First-principles data

GGA-PBEsol gives tetragonal YAgGa₂Al [I4̄m2, #119] a lowest optical phonon at the zone centre (negative if imaginary) of 71.92 cm⁻¹.

PET-OMat-S (machine-learned potential) gives Ni5SiAs [P4/mmm] a lowest optical phonon at the zone centre (negative if imaginary) of 138.0 cm⁻¹.

GGA-PBEsol gives rhombohedral Cd₄HgS₄Se [R3m, #160] a lowest optical phonon at the zone centre (negative if imaginary) of 21.87 cm⁻¹.

r²SCAN with HSE06 band edges predicts that Si(Sb) in orthorhombic Mg₂GaSbN₄ [Pmn2₁, #31] (μ_i fixed by the host's decomposition phases) (remark: further charges may be stable) has a formation energy with Fermi level at valence band top (charge +1) of 2.07 eV, a formation energy with Fermi level at valence band top (charge 0) of 1.93 eV and a formation energy with Fermi level at valence band top (charge -1) of 3.07 eV.

HSE predicts that monoclinic C₁₆H₁₄N₄O₆ [C2/c, #15] has a calculated band gap of 2.34 eV.

r²SCAN gives rhombohedral Sc₄NiRu₂In [R3̄m, #166] a nearest neighbours (Sc–Ni) of 2.66 Å, a nearest neighbours (Sc–Ru) of 2.73 Å and a nearest neighbours (Sc–In) of 2.89 Å.

r²SCAN gives tetragonal RhPd₂Cu₅ [I4/mmm, #139] a mean Bader charge (Rh) of -0.31 e, a mean Bader charge (Pd) of -0.28 e and a mean Bader charge (Cu) of 0.17 e.

r²SCAN gives hexagonal YV₆Sn₂Ge₄ [P6/mmm, #191] (remark: metallic, and in good metals electrons carry most of the heat) a bulk over shear modulus of 1.45, a longitudinal sound speed of 6.27 km/s, a transverse sound speed of 3.76 km/s, a mean sound speed of 4.16 km/s, a Debye temperature of 488 K and a minimum lattice thermal conductivity of 1.2 W/(m K).